Calculated properties

[PBEsol, on the structure from r²SCAN] CaSnP2Se6 [No. 2]: electronic permittivity in PBEsol = 9.24